When lithium peroxide in P-62m, hexagonal is calculated with r2SCAN, the E_hull is 14 meV per atom, the cohesive energy (E_coh) is 3.72 eV/atom and the calculated density is 2.37 g/cm3. In experiments on Li2O2 (hexagonal, P63/mmc), the density is 2.31 g/cm³ (298 K).

We ran r2SCAN+rVV10 on RbReCl4 in Cmcm and found that its E_hull is 46 meV per atom, its cohesive energy (E_coh) is 3.76 eV/atom, its calculated density is 4.45 g/cm3 and its formation energy E_f calculated with spin–orbit coupling (SOC) is -1.404 eV/atom.

When CsMnO8P2 in C2/m, monoclinic is calculated with r2SCAN+U, the E_hull is 65 meV per atom and the calculated density is 3.47 g/cm3.

We ran r2SCAN+rVV10 on cesium copper protactinium selenide (CsCuPaSe3) in Cmcm, orthorhombic and found that its E_hull is 0.0 meV per atom, its cohesive energy (E_coh) is 4.70 eV/atom, its calculated density is 6.26 g/cm3 and its formation energy E_f calculated with spin–orbit coupling (SOC) is -1.385 eV/atom.

We ran r2SCAN on radium calcium fluoride (Ra3CaF8) in I4/mmm, tetragonal and found that its E_hull is 54 meV per atom, its cohesive energy (E_coh) is 5.19 eV/atom, its calculated density is 6.20 g/cm3 and its formation energy E_f calculated with spin–orbit coupling (SOC) is -4.060 eV/atom.

We ran r2SCAN+rVV10 on potassium gold uranium selenide (K2Au2USe4) in C2/m, monoclinic and found that its E_hull is 47 meV per atom, its cohesive energy (E_coh) is 3.97 eV/atom and its calculated density is 7.29 g/cm3.

When C12H16AuNS in P-1, triclinic is calculated with r2SCAN+rVV10, the E_hull is 153 meV per atom, the cohesive energy (E_coh) is 4.61 eV/atom, the calculated density is 2.25 g/cm3 and the formation energy E_f calculated with spin–orbit coupling (SOC) is -0.041 eV/atom.

When strontium indium neptunium oxide (Sr2InNpO6) in P2_1/c, monoclinic is calculated with r2SCAN+U, the E_hull is 10 meV per atom and the calculated density is 7.08 g/cm3.

We ran r2SCAN on potassium copper protactinium sulfide (K2Cu2PaS4) in C2/m, monoclinic and found that its E_hull is 29 meV per atom, its cohesive energy (E_coh) is 4.41 eV/atom, its calculated density is 4.68 g/cm3 and its formation energy E_f calculated with spin–orbit coupling (SOC) is -1.331 eV/atom.

We ran r2SCAN+U on F9O3Ti4 in C2, monoclinic and found that its E_hull is 16 meV per atom and its calculated density is 3.13 g/cm3.

When F3O3TeTl3 in R3m, rhombohedral is calculated with r2SCAN, the E_hull is 31 meV per atom, the cohesive energy (E_coh) is 3.46 eV/atom, the calculated density is 7.25 g/cm3 and the formation energy E_f calculated with spin–orbit coupling (SOC) is -1.431 eV/atom.

We ran r2SCAN on sodium lithium rhenium oxide (Na4LiReO6) in C2/m, monoclinic and found that its E_hull is 14 meV per atom, its cohesive energy (E_coh) is 4.48 eV/atom, its calculated density is 4.67 g/cm3 and its formation energy E_f calculated with spin–orbit coupling (SOC) is -1.938 eV/atom.

We ran r2SCAN+rVV10 on palladium tetrafluoride in P2/c, monoclinic and found that its E_hull is 60 meV per atom, its cohesive energy (E_coh) is 2.93 eV/atom and its calculated density is 4.63 g/cm3.

When barium silver cadmium chloride (BaAgCdCl6) in C2, monoclinic is calculated with r2SCAN+rVV10, the E_hull is 66 meV per atom, the cohesive energy (E_coh) is 3.23 eV/atom and the calculated density is 3.67 g/cm3.

When titanium iridium bismuth arsenide (Ti2Ir2BiAs) in Pm, monoclinic is calculated with r2SCAN, the E_hull is 69 meV per atom, the cohesive energy (E_coh) is 5.53 eV/atom, the calculated density is 11.23 g/cm3 and the formation energy E_f calculated with spin–orbit coupling (SOC) is -0.697 eV/atom.

When AsCuLi2O4 in Pmn2_1, orthorhombic is calculated with r2SCAN, the E_hull is 52 meV per atom, the cohesive energy (E_coh) is 4.29 eV/atom and the calculated density is 4.13 g/cm3.